Calculated properties

Formula, Theory, Remark, Result
cubic Cu(100) on tetragonal Sr₂ZnN₂(001), r2SCAN+rVV10 with HSE06 band edges, this method failed a lab check: a barrier's change between two metals on one substrate, electron barrier 0.55 eV; hole barrier 1.07 eV
AuCu on SiGe(110), r2SCAN with HSE06 band edges, this method failed its lab check, electron barrier 0.74 eV; hole barrier 0.29 eV
Pm-3n Cr3Si(110) on Pbam Bi2Al4O9(010), r2SCAN+rVV10 with HSE06 band edges, this method failed a lab check: a barrier's change between two metals on one substrate, electron barrier 1.57 eV; hole barrier 2.29 eV
P63/mmc Zn(0001) on P-4m2 CdZnTe2(100) [zincblende (110)], r2SCAN+rVV10 with HSE06 band edges, this method failed a lab check: a barrier's change between two metals on one substrate, electron barrier 0.814 eV; hole barrier 0.716 eV
Y(0001)/scheelite-type HfGeO₄(112), r2SCAN+rVV10 with HSE06 band edges, -, electron barrier 1.73 eV
Ta₂B contact to O-terminated diamond(100), r2SCAN with HSE06 band edges, this method failed its lab check, electron barrier 3.08 eV; hole barrier 2.22 eV
cubic Ta(110) on orthorhombic BaCu₂Se₂(100), r2SCAN+rVV10 with HSE06 band edges, this method failed a lab check: a barrier's change between two metals on one substrate, electron barrier 1.11 eV; hole barrier 0.579 eV
cubic TbHg(100) on cubic ZnAl₂O₄(100), r2SCAN+rVV10 with HSE06 band edges, this method failed a lab check: a barrier's change between two metals on one substrate; 4f levels left out, electron barrier 2.24 eV; hole barrier 3.80 eV
PdSn on CdS(000-1), r2SCAN with HSE06 band edges, this method failed its lab check, electron barrier 0.46 eV; hole barrier 1.71 eV
film of a-Sc₂Si₂O₇ on 4H-SiC, r2SCAN with hybrid band edges, a learned potential made the glass; this method failed a lab check: barrier for electrons, electron barrier 1.476 eV
AgZn on ZnSe(110), r2SCAN with HSE06 band edges, this method failed its lab check, electron barrier 0.99 eV; hole barrier 1.30 eV
Ti₅Te₄ contact to 3C-SiC(110), r2SCAN with HSE06 band edges, this method failed its lab check, electron barrier 0.52 eV; hole barrier 1.70 eV
Nb(110)/orthorhombic perovskite-type LaScO₃(100), r2SCAN+rVV10 with HSE06 band edges, -, electron barrier 1.33 eV
YRh contact to AlP(001), r2SCAN with HSE06 band edges, this method failed its lab check, electron barrier 0.26 eV; hole barrier 1.99 eV
hexagonal ThNi₂(101̄0) on tetragonal Zn₃P₂(100), r2SCAN+rVV10 with HSE06 band edges, this method failed a lab check: a barrier's change between two metals on one substrate, electron barrier 0.92 eV; hole barrier 0.25 eV
hexagonal Ho(0001) on orthorhombic YScO₃(110), r2SCAN+rVV10 with HSE06 band edges, this method failed a lab check: a barrier's change between two metals on one substrate; 4f levels left out, electron barrier 1.60 eV; hole barrier 4.71 eV
TiOs on β-Ga2O3(100), r2SCAN with HSE06 band edges, this method failed its lab check, electron barrier 0.01 eV; hole barrier 4.17 eV
Ti₃Sb contact to Ge(110), r2SCAN with HSE06 band edges, this method failed its lab check, electron barrier 0.58 eV; hole barrier 0.07 eV
cubic Al(100) on cubic Th₃P₄(100), r2SCAN+rVV10 with HSE06 band edges, this method failed a lab check: a barrier's change between two metals on one substrate, electron barrier -0.136 eV; hole barrier 0.682 eV
P63/mmc Pr(0001) on R3m MoS2(0001), r2SCAN+rVV10 with HSE06 band edges, this method failed a lab check: a barrier's change between two metals on one substrate; 4f levels left out, electron barrier 0.51 eV; hole barrier 0.90 eV
P42/mnm Ti2N(210) on F-43m ZnS(110), r2SCAN+rVV10 with HSE06 band edges, this method failed a lab check: a barrier's change between two metals on one substrate, electron barrier 1.42 eV; hole barrier 1.98 eV
NbCr₂ contact to Ge(111), r2SCAN with HSE06 band edges, this method failed its lab check, electron barrier 0.37 eV; hole barrier 0.28 eV
ErSb on 4H-SiC(000-1), r2SCAN with HSE06 band edges, this method failed its lab check; 4f levels left out, electron barrier 2.05 eV; hole barrier 1.08 eV
cubic TaC(100) on cubic KH(100), r2SCAN+rVV10 with HSE06 band edges, this method failed a lab check: a barrier's change between two metals on one substrate, electron barrier 1.29 eV; hole barrier 3.22 eV
Ti₅Si₃ contact to BeTe(001), r2SCAN with HSE06 band edges, this method failed a lab check: a barrier's change between two contacts on one III–V crystal; this method failed a lab check: a barrier's change between two nitrides or other such compounds on Si or Ge, electron barrier 2.02 eV; hole barrier 0.392 eV
monoclinic Cu₆Sn₅(100) on SnSe(111) (Cmcm), r2SCAN+rVV10 with HSE06 band edges, this method failed a lab check: a barrier's change between two metals on one substrate, electron barrier 0.14 eV; hole barrier 0.35 eV
RuGa on Ge(111), r2SCAN with HSE06 band edges, this method failed its lab check, electron barrier 0.66 eV; hole barrier -0.01 eV
Ir(001)/wolframite-type MgWO₄(010), r2SCAN+rVV10 with HSE06 band edges, -, electron barrier 1.10 eV
film of a-Al₀.₅Si₀.₅O₁.₅N₀.₁₇ on GaN, r2SCAN with hybrid band edges, a learned potential made the glass; this method failed a lab check: barrier for electrons, electron barrier 3.26 eV
hexagonal WN(101̄0) on orthorhombic Sr₃P₄(110), r2SCAN+rVV10 with HSE06 band edges, this method failed a lab check: a barrier's change between two metals on one substrate, electron barrier 0.78 eV; hole barrier 0.72 eV
Re contact to GaSb(110), r2SCAN with HSE06 band edges, this method failed a lab check: a barrier's change between two contacts on one III–V crystal; this method failed a lab check: a barrier's change between two nitrides or other such compounds on Si or Ge, electron barrier 0.28 eV; hole barrier 0.26 eV
film of a-Hf₀.₈Si₀.₂O₂ on GaN, r2SCAN with hybrid band edges, a learned potential made the glass; this method failed a lab check: barrier for electrons, electron barrier 2.253 eV